[DFT (r2SCAN)] Cs3BaSrBiO6 (C2): volume = 20.7 Å3/atom
[DFT-PBEsol] ZrPt4S5Se5 (Cm), sheet, 1 layer (remark: doubtful): E_vac − E_VBM = 5.64 eV
[r2SCAN+rVV10] Tl3UBr2Cl6 (#12): net magnetization = 0.08 Bohr magnetons per atom
[r2SCAN+U+rVV10] TlMnInBr4 (thallium manganese indium bromide) (#11): conduction-band density-of-states effective mass = 0.89 m_e, effective DOS Nc (T = 300 K) = 2.1e+19 per cm³, separation between the lowest conduction band and the next one of the same spin = 0.07 eV, mh = 1.9 m_e, DOS effective mass m*_DOS (holes) = 2.3 m_e, NV (300 K) = 8.6e+19 per cm³
[DFT (r2SCAN)] La2RhAu3Zn4 intermetallic (#115): electric field gradient (EFG) Vzz at lanthanum nuclei = -1.45 ×10²¹ V/m², quadrupole asymmetry parameter for lanthanum = 0.70, magnitude of e²qQ/h at the La site = 7.22 MHz, frequency of the uppermost La NQR line = 1.47 MHz, electric field gradient (EFG) Vzz at rhodium nuclei = 3.16 ×10²¹ V/m², quadrupole asymmetry parameter for rhodium = 0.00
[hybrid DFT (HSE06)] BaCr(PO4)2 (P-3): maximum absolute site-projected moment within Cr spheres = 1.72 μ_B
[HSE06 + SOC] rock-salt silver monobromide (#225), free holes: maximum S²σ/τ at 300 K = 55 ×10¹⁰ W/(m K² s), maximum S²σ/τ at 600 K = 140 ×10¹⁰ W/(m K² s), maximum S²σ/τ at 900 K = 200 ×10¹⁰ W/(m K² s)
[DFT (r2SCAN)] Ca2Ir3PtSi4 (calcium iridium platinum silicide) (#115): bulk resistivity times mean free path along the axis where the product is largest = 30.4 ×10⁻¹⁶ Ω m²